DFT results

EuTaO4 in C2/c by r²SCAN shifted to the HSE06 gap => onset of direct absorption at 1 per μm 3.47 eV, computed onset above band gap 0.08 eV, onset of direct absorption at 10 per μm 3.55 eV, direct absorption at 589 nm 0.00 per μm, efficiency of an ideal solar cell 0.5 μm thick by direct absorption 1.5 %
LaBiCl6 in C2/m, monoclinic by r²SCAN+rVV10 shifted to the HSE06 gap => onset of direct absorption at 1 per μm 4.71 eV, computed onset above band gap 0.01 eV, onset of direct absorption at 10 per μm 4.77 eV, direct absorption at 589 nm 0.00 per μm, efficiency of an ideal solar cell 0.5 μm thick by direct absorption 0.0 %
Zn(HF)2(AsF6)2 in P-1, triclinic by r²SCAN+rVV10 shifted to the HSE06 gap => onset of direct absorption at 1 per μm 7.87 eV, computed onset above band gap 0.38 eV, onset of direct absorption at 10 per μm 8.51 eV, direct absorption at 589 nm 0.00 per μm, efficiency of an ideal solar cell 0.5 μm thick by direct absorption 0.0 %
CsSrNdBr6 in P-31c by r²SCAN+rVV10 shifted to the HSE06 gap (remark: 4f levels left out) => onset of direct absorption at 1 per μm 5.70 eV, computed onset above band gap 0.02 eV, onset of direct absorption at 10 per μm 5.75 eV, direct absorption at 589 nm 0.00 per μm, efficiency of an ideal solar cell 0.5 μm thick by direct absorption 0.0 %
La3BiO4Br4 in Pmm2 by r²SCAN shifted to the HSE06 gap + SOC => onset of direct absorption at 1 per μm 4.02 eV, computed onset above band gap 0.22 eV, onset of direct absorption at 10 per μm 4.25 eV, direct absorption at 589 nm 0.00 per μm, efficiency of an ideal solar cell 0.5 μm thick by direct absorption 0.0 %
ErYNCl3 in C2/m by r²SCAN+rVV10 shifted to the HSE06 gap (remark: 4f levels left out) => onset of direct absorption at 1 per μm 3.93 eV, computed onset above band gap 0.79 eV, onset of direct absorption at 10 per μm 4.68 eV, direct absorption at 589 nm 0.00 per μm, efficiency of an ideal solar cell 0.5 μm thick by direct absorption 0.1 %
Mg6Se5S in C2/m, monoclinic by r²SCAN shifted to the HSE06 gap => onset of direct absorption at 1 per μm 3.78 eV, computed onset above band gap 1.00 eV, onset of direct absorption at 10 per μm 4.64 eV, direct absorption at 589 nm 0.00 per μm, efficiency of an ideal solar cell 0.5 μm thick by direct absorption 0.4 %
ThB4O8 in C2/c, monoclinic by r²SCAN shifted to the HSE06 gap => onset of direct absorption at 1 per μm 6.99 eV, computed onset above band gap 0.13 eV, onset of direct absorption at 10 per μm 7.21 eV, direct absorption at 589 nm 0.00 per μm, efficiency of an ideal solar cell 0.5 μm thick by direct absorption 0.0 %
Ac2GeMoO8 in I-4, tetragonal by r²SCAN shifted to the HSE06 gap => onset of direct absorption at 1 per μm 3.97 eV, computed onset above band gap 0.06 eV, onset of direct absorption at 10 per μm 4.73 eV, direct absorption at 589 nm 0.00 per μm, efficiency of an ideal solar cell 0.5 μm thick by direct absorption 0.0 %
C16H8F6O2 in P21/c by r²SCAN+rVV10 shifted to the HSE06 gap => onset of direct absorption at 1 per μm 3.59 eV, computed onset above band gap 0.49 eV, onset of direct absorption at 10 per μm 3.59 eV, direct absorption at 589 nm 0.00 per μm, efficiency of an ideal solar cell 0.5 μm thick by direct absorption 0.8 %
Na2LaAcS4 in P2/m, monoclinic by r²SCAN+rVV10 shifted to the HSE06 gap => onset of direct absorption at 1 per μm 3.79 eV, computed onset above band gap 0.37 eV, onset of direct absorption at 10 per μm 3.88 eV, direct absorption at 589 nm 0.00 per μm, efficiency of an ideal solar cell 0.5 μm thick by direct absorption 0.3 %
KLi4NbO5 in P-1, triclinic by r²SCAN shifted to the HSE06 gap => onset of direct absorption at 1 per μm 5.65 eV, computed onset above band gap 0.06 eV, onset of direct absorption at 10 per μm 5.91 eV, direct absorption at 589 nm 0.00 per μm, efficiency of an ideal solar cell 0.5 μm thick by direct absorption 0.0 %
Li5NiF8 in Cmmm by r²SCAN+U shifted to the HSE06 gap => onset of direct absorption at 1 per μm 4.48 eV, computed onset above band gap 1.18 eV, onset of direct absorption at 10 per μm 5.25 eV, direct absorption at 589 nm 0.00 per μm, efficiency of an ideal solar cell 0.5 μm thick by direct absorption 0.0 %
Rb2MgBr4 in P21/m, monoclinic by r²SCAN+rVV10 shifted to the HSE06 gap => onset of direct absorption at 1 per μm 5.61 eV, computed onset above band gap 0.30 eV, onset of direct absorption at 10 per μm 6.45 eV, direct absorption at 589 nm 0.00 per μm, efficiency of an ideal solar cell 0.5 μm thick by direct absorption 0.0 %
lithium neodymium tetraphosphate (LiNdP4O12) in C2/c, monoclinic by r²SCAN shifted to the HSE06 gap (remark: 4f levels left out) => onset of direct absorption at 1 per μm 8.33 eV, computed onset above band gap 0.21 eV, onset of direct absorption at 10 per μm 8.57 eV, direct absorption at 589 nm 0.00 per μm, efficiency of an ideal solar cell 0.5 μm thick by direct absorption 0.0 %
C30H39N3O7 in P1, triclinic by r²SCAN+rVV10 shifted to the HSE06 gap => onset of direct absorption at 1 per μm 5.69 eV, computed onset above band gap 0.29 eV, onset of direct absorption at 10 per μm 5.91 eV, direct absorption at 589 nm 0.00 per μm, efficiency of an ideal solar cell 0.5 μm thick by direct absorption 0.0 %
Rb6ZnCl8 in R-3 by r²SCAN+rVV10 shifted to the HSE06 gap => onset of direct absorption at 1 per μm 5.79 eV, computed onset above band gap 0.04 eV, onset of direct absorption at 10 per μm 6.27 eV, direct absorption at 589 nm 0.00 per μm, efficiency of an ideal solar cell 0.5 μm thick by direct absorption 0.0 %
MgZnGeO4 in Imma, orthorhombic by r²SCAN shifted to the HSE06 gap => onset of direct absorption at 1 per μm 4.83 eV, computed onset above band gap 0.80 eV, onset of direct absorption at 10 per μm 5.35 eV, direct absorption at 589 nm 0.00 per μm, efficiency of an ideal solar cell 0.5 μm thick by direct absorption 0.0 %
Ca5Mn4O9 in Cm, monoclinic by r²SCAN+U shifted to the HSE06 gap => onset of direct absorption at 1 per μm 4.48 eV, computed onset above band gap 0.60 eV, onset of direct absorption at 10 per μm 5.47 eV, direct absorption at 589 nm 0.00 per μm, efficiency of an ideal solar cell 0.5 μm thick by direct absorption 0.0 %
C7H12AgN5S3 in P-1 by r²SCAN+rVV10 shifted to the HSE06 gap => onset of direct absorption at 1 per μm 4.70 eV, computed onset above band gap 0.13 eV, onset of direct absorption at 10 per μm 4.96 eV, direct absorption at 589 nm 0.00 per μm, efficiency of an ideal solar cell 0.5 μm thick by direct absorption 0.0 %
Ca6N3HI2 in P-3m1, trigonal by r²SCAN shifted to the HSE06 gap => onset of direct absorption at 1 per μm 3.39 eV, computed onset above band gap 0.26 eV, onset of direct absorption at 10 per μm 3.66 eV, direct absorption at 589 nm 0.00 per μm, efficiency of an ideal solar cell 0.5 μm thick by direct absorption 1.7 %
KPuO2(AsO4) in P-1, triclinic by r²SCAN shifted to the HSE06 gap => onset of direct absorption at 1 per μm 3.49 eV, computed onset above band gap 0.10 eV, onset of direct absorption at 10 per μm 4.25 eV, direct absorption at 589 nm 0.00 per μm, efficiency of an ideal solar cell 0.5 μm thick by direct absorption 1.0 %
C4H9Br2NO2Pb2 in P-1, triclinic by r²SCAN+rVV10 shifted to the HSE06 gap => onset of direct absorption at 1 per μm 4.24 eV, computed onset above band gap 0.23 eV, onset of direct absorption at 10 per μm 4.37 eV, direct absorption at 589 nm 0.00 per μm, efficiency of an ideal solar cell 0.5 μm thick by direct absorption 0.0 %
C16H11N2OP in P-1 by r²SCAN+rVV10 shifted to the HSE06 gap => onset of direct absorption at 1 per μm 4.14 eV, computed onset above band gap 0.20 eV, onset of direct absorption at 10 per μm 4.37 eV, direct absorption at 589 nm 0.00 per μm, efficiency of an ideal solar cell 0.5 μm thick by direct absorption 0.0 %